Simulation summary

compound; space group; method; result
CsC8; P6/mmm, hexagonal; DFT-r2SCAN; "volume of the unit cell 128.2 Å³; number of atoms in the cell 9; volume per atom 14.25 Å³"
W3NbC4; Imm2, orthorhombic; MACE-MPA-0 (machine-learned potential); "volume of the unit cell 169.1 Å³; number of formula units Z 2; volume per atom 10.57 Å³"